First-principles data

With r2SCAN, we obtain for Zr$_5$C$_4$Sb (#194) a formation energy of -1.0 eV/atom.
Calculations on SnHgMg$_2$S$_3$Te (#44) with r2SCAN yield a formation energy of -0.8 eV/atom.
Calculations on Mg$_3$Ag$_4$Ge (#139) with r2SCAN yield a formation energy of -0.1 eV/atom.
Calculations on LiCrB$_2$O$_4$F$_2$ (#15) with r2SCAN+U yield a formation energy of -2.7 eV/atom.
With r2SCAN, we obtain for YAuO$_2$ (#194) a formation energy of -2.4 eV/atom.
Calculations on KLiPuO$_3$ (#11) with r2SCAN yield a formation energy of -2.6 eV/atom.
Calculations on Al2B (P-3m1) with PBEsol yield a formation energy of 0.0 eV/atom.
Calculations on CrMoO$_4$ (#109) with r2SCAN+U yield a formation energy of -2.2 eV/atom.
With r2SCAN+rVV10, we obtain for BiScS$_2$ (#13) a formation energy of -1.4 eV/atom.
With r2SCAN, we obtain for Cs$_2$CuHgF$_6$ (#139) a formation energy of -2.3 eV/atom.
Calculations on NbWMoS$_6$ (#8) with optPBE-vdW (remark: doubtful: it includes the strain energy of another functional's geometry) yield a formation energy of -1.0 eV/atom.
Calculations on KAsTe$_3$ (#71) with r2SCAN yield a formation energy of -0.3 eV/atom.
With r2SCAN+rVV10, we obtain for Ca$_6$IrSb$_2$ (#189) a formation energy of -0.8 eV/atom.
With MS2, we obtain for V$_6$CrRu (#65) (remark: doubtful: it includes the strain energy of another functional's geometry) a formation energy of -0.2 eV/atom.
With r2SCAN, we obtain for Cu$_2$ZnGeSe$_2$S$_2$ (#42) a formation energy of -0.5 eV/atom.
Calculations on BaHfV$_2$O$_8$ (#164) with r2SCAN+rVV10 yield a formation energy of -3.1 eV/atom.
With vdW-DF3-opt1, we obtain for Hf$_2$N$_2$Se (#71) a formation energy of -1.8 eV/atom.
Calculations on LiBa$_2$Ag$_3$Bi$_4$ (#115) with r2SCAN yield a formation energy of -0.6 eV/atom.
Calculations on NbNiCu (#107) with MACE-MPA-0 (machine-learned potential) yield a formation energy of -0.1 eV/atom.
Calculations on ZnFeSiO$_4$·H$_2$O (#9) with r2SCAN+U yield a formation energy of -1.9 eV/atom.
Calculations on Zn$_5$O$_4$F$_2$ (#38) with r2SCAN yield a formation energy of -1.8 eV/atom.
With r2SCAN+D3(BJ)-ATM, we obtain for Ta$_2$HfW$_3$ (#65) a formation energy of 0.0 eV/atom.
With r2SCAN, we obtain for Os2Ir3 (R-3m) a formation energy of 0.0 eV/atom.
Calculations on CH$_8$N$_3$O$_3$P (#4) with r2SCAN+rVV10 yield a formation energy of -0.8 eV/atom.
With PET-OMat-S (machine-learned potential), we obtain for Zr$_2$NiGa$_3$ (#166) a formation energy of -0.6 eV/atom.
With r2SCAN, we obtain for MgLa2HfO6 (R-3) a formation energy of -3.6 eV/atom.
Calculations on Fe7Co (Fm-3m) with r2SCAN yield a formation energy of 0.1 eV/atom.
Calculations on CrZrNbN$_3$ (#107) with LDA yield a formation energy of -1.4 eV/atom.
With r2SCAN, we obtain for SbSe$_2$ (#12) a formation energy of -0.2 eV/atom.
Calculations on CsRbV$_2$N$_4$ (#216) with r2SCAN yield a formation energy of -1.0 eV/atom.
Calculations on CaSnO2 (Pmmn) with r2SCAN+rVV10 yield a formation energy of -2.2 eV/atom.
With HSE06, we obtain for BaGeAs (#187) a formation energy of -0.7 eV/atom.